PBE+D3(BJ) predicts that Sb2STe2 (R3m, No. 160) has a unit-cell volume (hexagonal axes, Z = 3) of 426.6 Å³.
PET-OMAD-S (machine-learned potential) predicts that MoW5Ir4Ni2 (Cm) has a unit-cell volume (24 atoms) of 343.4 Å³ and a volume per atom of 14.31 Å³.
vdW-DF gives MgV3N (Pm-3m) a unit-cell volume of 66.46 Å³ and a number of formula units Z of 1.
DFT-PBE predicts that W2ZnCdO8 (P2, No. 3) has a unit-cell volume (12 atoms) of 147.7 Å³.
DFT-PBEsol gives Ga2Li3 (R-3m, No. 166) a unit-cell volume (hexagonal axes) of 219.8 Å³ and a number of formula units Z of 3.
PET-OMAD-S (machine-learned potential) gives AgAlSiS4 (I-4) a unit-cell volume (Z = 2) of 288.1 Å³.
DFT-PBEsol gives SnSeTe (C2/m, No. 12) a unit-cell volume of 328.6 Å³ and a number of atoms in the cell of 12.
DFT-r2SCAN gives RhIr3Cr4 (I4/mmm, No. 139) a unit-cell volume (Z = 2) of 205.0 Å³.
r²SCAN+rVV10 gives HgZnTeS (R3m) a unit-cell volume (hexagonal axes) of 320.5 Å³ and a number of atoms in the cell of 12.
DFT-r2SCAN gives B2PSb (R3m) a unit-cell volume (hexagonal axes) of 177.7 Å³ and a number of formula units Z of 3.
DFT-PBEsol predicts that CoFe3N4 (P-43m, No. 215) has a unit-cell volume of 73.46 Å³ and a number of formula units Z of 1.
SevenNet-0 (machine-learned potential) predicts that KF (Fm-3m, No. 225) has a unit-cell volume (8 atoms) of 159.4 Å³.
DFT-PBEsol predicts that MgSn5 (P-62m) has a unit-cell volume of 152.0 Å³, a number of formula units Z of 1 and a volume per atom of 25.33 Å³.
r²SCAN+rVV10 gives SnGe9 (P-1, No. 2) a unit-cell volume of 473.8 Å³ and a number of atoms in the cell of 20.
DFT-r2SCAN predicts that W3C2 (P63/mmc, No. 194) has a unit-cell volume (10 atoms) of 117.1 Å³.
r²SCAN+rVV10 predicts that Bi2La4SbTe (P2/m, No. 10) has a unit-cell volume (Z = 1) of 282.3 Å³.
DFT-r2SCAN predicts that Ni7Ca3Ge2 (R-3m, No. 166) has a unit-cell volume (hexagonal axes, 36 atoms) of 541.6 Å³.
DFT-r2SCAN gives RhB (Fm-3m) a unit-cell volume of 83.60 Å³ and a number of formula units Z of 4.
DFT-HSE06 gives Bi2MgSrRb2 (P-4m2, No. 115) a unit-cell volume (Z = 1) of 250.5 Å³.
DFT-r2SCAN predicts that ZnGeAs2 (R3m, No. 160) has a unit-cell volume (hexagonal axes) of 273.1 Å³ and a number of formula units Z of 3.
DFT-HSE06 gives ZrPbO3 (R-3, No. 148) (remark: doubtful: it relaxed to a cell whose proportions differ from the given one's by over 8%) a unit-cell volume (hexagonal axes, Z = 6) of 564.9 Å³ and a volume per atom of 18.83 Å³.
DFT-r2SCAN predicts that BaGeN2 (Cmce, No. 64) has a unit-cell volume (32 atoms) of 530.6 Å³.
DFT-r2SCAN gives GaY2Si (Amm2, No. 38) a unit-cell volume (Z = 2) of 182.2 Å³.
BEEF-vdW gives ScZrP4 (P6/mmm, No. 191) a unit-cell volume of 99.11 Å³ and a number of atoms in the cell of 6.
PET-OMat-S (machine-learned potential) gives SnGeSSe (Pmmn, No. 59) a unit-cell volume of 198.1 Å³ and a number of formula units Z of 2.
PW91 predicts that TiCd2SiO6 (Fm-3m, No. 225) has a unit-cell volume (40 atoms) of 419.1 Å³.
DFT (LDA) predicts that hcp Mg (P63/mmc, No. 194) has a unit-cell volume of 43.28 Å³, a number of atoms in the cell of 2 and a volume per atom of 21.64 Å³.
DFT-r2SCAN gives AlCuCaSr (Cm, No. 8) a unit-cell volume of 253.3 Å³, a number of formula units Z of 2 and a volume per atom of 31.66 Å³.
AM05 predicts that Mn2Mo3O8 (P63mc) has a unit-cell volume (Z = 2) of 290.9 Å³ and a volume per atom of 11.19 Å³.
OFR2 predicts that GaNi2S4 (Fd-3m, No. 227) has a unit-cell volume of 907.7 Å³, a number of atoms in the cell of 56 and a volume per atom of 16.21 Å³.
DFT-r2SCAN gives Ga2AgNi2 (P4/mbm, No. 127) a unit-cell volume of 132.7 Å³, a number of formula units Z of 2 and a volume per atom of 13.27 Å³.
DFT (LDA) predicts that Mo (Im-3m, No. 229) has a unit-cell volume of 30.00 Å³ and a number of atoms in the cell of 2.